First-principles data

When IrZnCu2O6 (R3, rhombohedral) is calculated with HSE06 hybrid DFT, the maximum absolute site-projected moment within Cu spheres is 1.01 μ_B and the maximum absolute site-projected moment within Ir spheres is 0.64 μ_B.
When CrRbCs2O4 (C2, monoclinic) is calculated with HSE06 hybrid DFT, the maximum absolute site-projected moment within Cr spheres is 0.78 μ_B.
We ran HSE06 hybrid DFT on MoSc3O7 (C2221, orthorhombic) and found that its maximum absolute site-projected moment within Mo spheres is 0.49 μ_B.
When AcNiF6 (C2/m) is calculated with HSE06 hybrid DFT, the maximum absolute site-projected moment within Ni spheres is 0.84 μ_B.